{"compound": "cubic CaSe (100)/tetragonal CuInSe2 (110)", "method": "r²SCAN+rVV10", "work of separation (WoS) [J/m²]": 0.34, "shortest interfacial contact distance [angstrom]": 2.77, "interface dipole Δ [eV]": -0.89}